First-principles data

Calculations on wurtzite AlAs (space group P63mc) with HSE06+D3 yield a computed direct band gap of 2.63 eV, a crystal density of 3.82 g/cc and an energy above the convex hull of competing phases of 7 meV per atom. Measurements on AlAs (F-43m) find a smallest direct gap of 3.0 eV (300 K). Measurements on AlAs (cubic, F-43m) find a density of 3.76 g/cm³ (300 K). Calculations on NbBr4 (space group C2/m) with HSE06 yield a computed direct band gap of 1.80 eV and a computed band gap in the presence of spin-orbit coupling of 1.75 eV.